DFT results

[r2SCAN + SOC] InMn2C (P63/mmc): magneto-crystalline anisotropy energy density K_MCA = 1.08 MJ/m³
[rev-vdW-DF2] AuAg3Li4S4 (C2/m) (remark: doubtful: it includes the strain energy of another functional's geometry): formation energy from the elements = -0.78 eV per atom
[r²SCAN] ScNbPt6 (P4/mmm): maximum ρλ over the transport axes = 68.2 ×10⁻¹⁶ Ω m²
[r²SCAN] Ba6Sr2RhAu (Fm-3m): Re(ε) at 633 nm = -5.2, ε2 at 633 nm = 8.7